Computed values

formula	space group	theory	result
Ba2YCu3O7	Pmmm	revTPSS	cell volume (13 atoms) 171.5 Å³; volume per atom 13.19 Å³
ordered AuBr$_{1.5}$Cl$_{0.5}$	Pm, monoclinic	rev-vdW-DF2	volume of the conventional unit cell (6 atoms) 170.5 Å³
MnPtAl	P63/mmc	MACE-MPA-0 (machine-learned potential)	unit cell volume (6 atoms) 88.63 Å³
HfGeSiN4	Cm	PET-OMAD-S (machine-learned potential)	volume of the unit cell 298.0 Å³; number of atoms in the cell 28; volume per atom 10.64 Å³
germania	I4$_{1}$/amd, tetragonal	HSE06 hybrid DFT	unit-cell volume 123.7 Å³; number of formula units Z 4
ordered Ga$_{0.25}$Al$_{0.75}$	Pm$\bar{3}$m, cubic	r2SCAN meta-GGA	conventional cell volume 64.32 Å³; number of atoms in the cell 4
CaTe	P63/mmc	DFT-LDA	cell volume V 121.2 Å³; number of atoms in the cell 4; volume per atom 30.31 Å³
NbMoWSSe$_{5}$	Cm, monoclinic	rev-vdW-DF2	unit cell volume (Z = 2) 367.4 Å³; volume per atom 20.41 Å³
Cd$_{2}$ZnS$_{2}$Te	P1, triclinic	r2SCAN meta-GGA	conventional cell volume (12 atoms) 315.2 Å³
nickel dioxide	C2/m, monoclinic	r2SCAN+U+rVV10	unit cell volume (Z = 6) 157.0 Å³
HfAgGe$_{2}$ (hafnium silver germanide)	P4/nmm, tetragonal	GGA-PBEsol	unit cell volume 138.4 Å³; number of formula units Z 2; volume per atom 17.30 Å³
Li$_{4}$Ag$_{2}$CoO$_{4}$ (lithium silver cobalt oxide)	P4$_{2}$/nmc, tetragonal	PBE+U	cell volume V 270.2 Å³; number of atoms in the cell 22
Ba$_{2}$CeWS$_{6}$ (barium cerium tungsten sulfide)	P4/mmm, tetragonal	SevenNet-0 (machine-learned potential)	conventional cell volume (10 atoms) 264.9 Å³; volume per atom 26.49 Å³
HfZr$_{3}$SiC$_{2}$	Cmcm, orthorhombic	HSE06 hybrid DFT	unit cell volume 444.3 Å³; number of atoms in the cell 28
Mo-Mn-Ni compound Mo$_{2}$Mn$_{3}$Ni	P6$_{3}$/mmc, hexagonal	r2SCAN meta-GGA	volume of the unit cell 159.4 Å³; number of formula units Z 2; volume per atom 13.28 Å³
YHfP$_{2}$ (yttrium hafnium phosphide)	R$\bar{3}$m, rhombohedral	PET-MAD-S 1.6 (machine-learned potential)	volume of the conventional unit cell (hexagonal axes, 12 atoms) 240.8 Å³